Calculated properties

When Ir$_3$Ru [P4/mmm] is calculated with DFT (LDA), the density of states within about 0.2 eV of the Fermi energy is 0.884 states/eV per atom and the ⟨v$_F$⟩ is 6.513 10⁵ m/s.
When TaIr$_5$ [Cmmm] is calculated with DFT-r2SCAN, the density of states within about 0.2 eV of the Fermi energy is 0.553 states/eV per atom.
When La5As4Sb [I4/mmm] is calculated with AM05, the density of states within about 0.2 eV of the Fermi energy is 0.093 states/eV per atom.
When Ni2CoCuSn4 [P-3m1] is calculated with LAK, the density of states within about 0.2 eV of the Fermi energy is 0.545 states/eV per atom.
When CaBiN [Pmmn] is calculated with DFT (LDA), the density of states within about 0.2 eV of the Fermi energy is 0.180 states/eV per atom.
When Ta$_5$W$_2$ [R$\bar{3}$m] is calculated with rev-vdW-DF2, the density of states within about 0.2 eV of the Fermi energy is 0.972 states/eV per atom.
When Nb$_6$Cr$_2$Sn [Imm2] (+3% biaxial strain in the (001) plane, other dimensions held) is calculated with DFT-r2SCAN, the density of states within about 0.2 eV of the Fermi energy is 1.019 states/eV per atom, the energy difference ΔE with respect to the unstrained lattice is 33.12 meV per atom and the average in-plane stress (tensile positive) is 10.23 GPa.
We ran DFT-HSE06 on Ta$_2$MoPd [Fm$\bar{3}$m] (on the lattice of Hf2MoPd) and found that its density of states within about 0.2 eV of the Fermi energy is 0.857 states/eV per atom and its ⟨v$_F$⟩ is 4.130 10⁵ m/s.